DFT results

With r2SCAN, we obtain for Mg2Ni2Ge3 [C2/m] a unscreened plasma energy of free electrons of 5.51 eV, a least unscreened plasma energy over polarisations of 5.38 eV, a lowest plasmon of 16.56 eV, a plasmonic quality −ε1/ε2 at 633 nm of 0.11, a sunlight absorbed by an opaque piece of 39 % and a daylight through a 10 nm film of 24 %.
With r2SCAN, we obtain for PtCuIn$_4$ [P4/mmm, no. 123] a unscreened plasma energy of free electrons of 7.39 eV, a least unscreened plasma energy over polarisations of 7.20 eV, a lowest plasmon of 12.34 eV, a plasmonic quality −ε1/ε2 at 633 nm of 0.53, a sunlight absorbed by an opaque piece of 25 % and a daylight through a 10 nm film of 24 %.
With r2SCAN, we obtain for Sc$_3$Ru$_2$Ag [P4/mmm, no. 123] a unscreened plasma energy of free electrons of 4.58 eV, a least unscreened plasma energy over polarisations of 3.62 eV, a lowest plasmon of 11.46 eV, a plasmonic quality −ε1/ε2 at 633 nm of 0.04, a sunlight absorbed by an opaque piece of 42 % and a daylight through a 10 nm film of 34 %.
With r2SCAN, we obtain for HfZr$_5$Ga$_3$ [P6$_3$/mcm, no. 193] a unscreened plasma energy of free electrons of 3.89 eV, a least unscreened plasma energy over polarisations of 3.08 eV, a lowest plasmon of 16.51 eV, a sunlight absorbed by an opaque piece of 46 %, a daylight through a 10 nm film of 22 % and a width of hyperbolic range of 0.00 eV.
Calculations on RhCuSn$_4$ [I4/mcm, no. 140] with r2SCAN yield a unscreened plasma energy of free electrons of 3.03 eV, a least unscreened plasma energy over polarisations of 2.68 eV, a lowest plasmon of 14.00 eV, a plasmonic quality −ε1/ε2 at 633 nm of 0.12, a sunlight absorbed by an opaque piece of 36 % and a daylight through a 10 nm film of 15 %.
With r2SCAN, we obtain for Zr$_2$IrSi$_2$ [P4/mbm, no. 127] a unscreened plasma energy of free electrons of 2.29 eV, a least unscreened plasma energy over polarisations of 1.74 eV, a lowest plasmon of 19.32 eV, a sunlight absorbed by an opaque piece of 51 %, a daylight through a 10 nm film of 19 % and a width of hyperbolic range of 0.10 eV.
With r2SCAN, we obtain for Sc$_8$C$_3$NS$_4$ [R$\bar{3}$m, no. 166] a unscreened plasma energy of free electrons of 3.18 eV, a least unscreened plasma energy over polarisations of 2.90 eV, a lowest plasmon of 1.02 eV, a width of clear window above plasmon of 0.48 eV, a sunlight absorbed by an opaque piece of 66 % and a daylight through a 10 nm film of 42 %.
Calculations on Ca$_2$Co$_2$Ir$_3$B$_4$ [Fmmm, no. 69] with r2SCAN yield a unscreened plasma energy of free electrons of 3.27 eV, a least unscreened plasma energy over polarisations of 2.97 eV, a lowest plasmon of 17.03 eV, a sunlight absorbed by an opaque piece of 48 %, a daylight through a 10 nm film of 28 % and a width of hyperbolic range of 0.00 eV.
With r2SCAN, we obtain for Hf4MnIr3 [I4/mmm] a unscreened plasma energy of free electrons of 4.09 eV, a least unscreened plasma energy over polarisations of 3.75 eV, a lowest plasmon of 13.83 eV, a sunlight absorbed by an opaque piece of 44 %, a daylight through a 10 nm film of 21 % and a width of hyperbolic range of 0.00 eV.
With r2SCAN, we obtain for La$_2$RhSn$_6$ [Amm2, no. 38] a unscreened plasma energy of free electrons of 3.60 eV, a least unscreened plasma energy over polarisations of 1.54 eV, a lowest plasmon of 13.21 eV, a sunlight absorbed by an opaque piece of 44 %, a daylight through a 10 nm film of 26 % and a width of hyperbolic range of 0.00 eV.
With r2SCAN, we obtain for Sc4Pd3Ga [R-3m] a unscreened plasma energy of free electrons of 4.49 eV, a least unscreened plasma energy over polarisations of 3.99 eV, a lowest plasmon of 12.66 eV, a plasmonic quality −ε1/ε2 at 633 nm of 0.39, a sunlight absorbed by an opaque piece of 41 % and a daylight through a 10 nm film of 51 %.
With r2SCAN, we obtain for Nb$_2$W [I4/mmm, no. 139] a unscreened plasma energy of free electrons of 7.52 eV, a least unscreened plasma energy over polarisations of 6.55 eV, a lowest plasmon of 12.00 eV, a plasmonic quality −ε1/ε2 at 633 nm of 0.08, a sunlight absorbed by an opaque piece of 33 % and a daylight through a 10 nm film of 19 %.
With r2SCAN, we obtain for Li$_4$RhH$_5$ [I4/mmm, no. 139] a unscreened plasma energy of free electrons of 4.28 eV, a least unscreened plasma energy over polarisations of 3.95 eV, a lowest plasmon of 2.59 eV, a width of clear window above plasmon of 0.00 eV, a plasmonic quality −ε1/ε2 at 633 nm of 0.68 and a sunlight absorbed by an opaque piece of 52 %.
With r2SCAN, we obtain for Ta14NbAl [Cmmm] a unscreened plasma energy of free electrons of 4.65 eV, a least unscreened plasma energy over polarisations of 3.70 eV, a lowest plasmon of 21.43 eV, a plasmonic quality −ε1/ε2 at 633 nm of 0.54, a sunlight absorbed by an opaque piece of 34 % and a daylight through a 10 nm film of 32 %.
With r2SCAN, we obtain for PdAu$_8$Sn$_2$ [Immm, no. 71] a unscreened plasma energy of free electrons of 5.67 eV, a least unscreened plasma energy over polarisations of 5.01 eV, a plasmonic quality −ε1/ε2 at 633 nm of 0.82, a sunlight absorbed by an opaque piece of 26 %, a daylight through a 10 nm film of 28 % and a width of hyperbolic range of 0.00 eV.
With r2SCAN, we obtain for Sc2Zr3Si4 [P21/c] a unscreened plasma energy of free electrons of 2.32 eV, a lowest plasmon of 16.85 eV, a sunlight absorbed by an opaque piece of 50 %, a daylight through a 10 nm film of 29 %, a width of hyperbolic range of 0.00 eV and a mean interband ε2 from 800 to 2500 nm of 30.
Calculations on MgNi4Al3 [P4/mmm] with r2SCAN yield a unscreened plasma energy of free electrons of 6.00 eV, a least unscreened plasma energy over polarisations of 4.74 eV, a lowest plasmon of 17.31 eV, a plasmonic quality −ε1/ε2 at 633 nm of 0.15, a sunlight absorbed by an opaque piece of 37 % and a daylight through a 10 nm film of 40 %.
With r2SCAN, we obtain for CaAu$_4$Sb [F$\bar{4}$3m, no. 216] a unscreened plasma energy of free electrons of 3.62 eV, a lowest plasmon of 11.06 eV, an interband onset of 0.49 eV, a sunlight absorbed by an opaque piece of 45 %, a daylight through a 10 nm film of 21 % and a mean interband ε2 from 800 to 2500 nm of 24.
Calculations on Y$_5$GeSe$_4$ [I4/m, no. 87] with r2SCAN yield a unscreened plasma energy of free electrons of 4.80 eV, a least unscreened plasma energy over polarisations of 4.64 eV, a lowest plasmon of 1.70 eV, a width of clear window above plasmon of 0.00 eV, a sunlight absorbed by an opaque piece of 50 % and a daylight through a 10 nm film of 60 %.
Calculations on BaRh$_2$In$_9$ [P6/mmm, no. 191] with r2SCAN yield a unscreened plasma energy of free electrons of 2.92 eV, a least unscreened plasma energy over polarisations of 2.61 eV, a lowest plasmon of 11.92 eV, a plasmonic quality −ε1/ε2 at 633 nm of 0.25, a sunlight absorbed by an opaque piece of 36 % and a daylight through a 10 nm film of 17 %.
Calculations on La$_3$IrIn$_2$ [Cmmm, no. 65] with r2SCAN yield a unscreened plasma energy of free electrons of 3.52 eV, a least unscreened plasma energy over polarisations of 2.44 eV, a lowest plasmon of 10.08 eV, a plasmonic quality −ε1/ε2 at 633 nm of 0.10, a sunlight absorbed by an opaque piece of 41 % and a daylight through a 10 nm film of 25 %.
Calculations on La$_2$Au$_4$Sn$_3$Ge [P$\bar{4}$m2, no. 115] with r2SCAN yield a unscreened plasma energy of free electrons of 4.16 eV, a least unscreened plasma energy over polarisations of 3.26 eV, a lowest plasmon of 11.93 eV, a plasmonic quality −ε1/ε2 at 633 nm of 0.06, a sunlight absorbed by an opaque piece of 40 % and a daylight through a 10 nm film of 22 %.
Calculations on Ba3Au9Sn2 [Immm] with r2SCAN yield a unscreened plasma energy of free electrons of 3.66 eV, a least unscreened plasma energy over polarisations of 3.25 eV, a lowest plasmon of 10.08 eV, a plasmonic quality −ε1/ε2 at 633 nm of 0.47, a sunlight absorbed by an opaque piece of 37 % and a daylight through a 10 nm film of 31 %.
With r2SCAN+U+rVV10, we obtain for NiI2F2 [Cmmm] a unscreened plasma energy of free electrons of 4.70 eV, a least unscreened plasma energy over polarisations of 2.23 eV, a lowest plasmon of 5.15 eV, a plasmonic quality −ε1/ε2 at 633 nm of 1.3 and a sunlight absorbed by an opaque piece of 54 %.
Calculations on YNiCuIn [F$\bar{4}$3m, no. 216] with r2SCAN yield a unscreened plasma energy of free electrons of 4.79 eV, a lowest plasmon of 13.14 eV, a plasmonic quality −ε1/ε2 at 633 nm of 0.68, a sunlight absorbed by an opaque piece of 38 %, a daylight through a 10 nm film of 42 % and a mean interband ε2 from 800 to 2500 nm of 35.
With r2SCAN+rVV10, we obtain for HgSbAs [P3m1] a unscreened plasma energy of free electrons of 5.37 eV, a least unscreened plasma energy over polarisations of 5.09 eV, a lowest plasmon of 14.83 eV, a sunlight absorbed by an opaque piece of 35 %, a daylight through a 10 nm film of 10 % and a width of hyperbolic range of 0.00 eV.
With r2SCAN, we obtain for AgPdSe3 [C2/m] a unscreened plasma energy of free electrons of 2.72 eV, a least unscreened plasma energy over polarisations of 1.22 eV, a lowest plasmon of 15.17 eV, a plasmonic quality −ε1/ε2 at 633 nm of 0.16, a sunlight absorbed by an opaque piece of 50 % and a daylight through a 10 nm film of 36 %.
With r2SCAN, we obtain for Cu$_3$Au$_2$ [Immm, no. 71] a unscreened plasma energy of free electrons of 7.72 eV, a least unscreened plasma energy over polarisations of 7.54 eV, a plasmonic quality −ε1/ε2 at 633 nm of 1.1, a sunlight absorbed by an opaque piece of 22 %, a daylight through a 10 nm film of 37 % and a width of hyperbolic range of 0.00 eV.
With r2SCAN, we obtain for Nb$_2$Pd$_5$Pt$_5$ [C2/m, no. 12] a unscreened plasma energy of free electrons of 2.76 eV, a least unscreened plasma energy over polarisations of 2.46 eV, a sunlight absorbed by an opaque piece of 35 %, a daylight through a 10 nm film of 11 %, a width of hyperbolic range of 0.00 eV and a mean interband ε2 from 800 to 2500 nm of 57.
With r2SCAN, we obtain for Cu6TiGeS8 [F-43m] a unscreened plasma energy of free electrons of 1.56 eV, a lowest plasmon of 1.09 eV, a width of clear window above plasmon of 0.00 eV, a sunlight absorbed by an opaque piece of 68 %, a daylight through a 10 nm film of 53 % and a mean interband ε2 from 800 to 2500 nm of 6.2.
With r2SCAN, we obtain for LaNiSn [C2/m, no. 12] a unscreened plasma energy of free electrons of 3.44 eV, a least unscreened plasma energy over polarisations of 3.31 eV, a lowest plasmon of 13.07 eV, a sunlight absorbed by an opaque piece of 47 %, a daylight through a 10 nm film of 29 % and a width of hyperbolic range of 0.00 eV.
Calculations on GdRh$_2$Si$_2$ [I4/mmm, no. 139] with r2SCAN yield a unscreened plasma energy of free electrons of 3.26 eV, a lowest plasmon of 17.82 eV, a plasmonic quality −ε1/ε2 at 633 nm of 0.10, a sunlight absorbed by an opaque piece of 43 %, a daylight through a 10 nm film of 30 % and a width of hyperbolic range of 0.00 eV.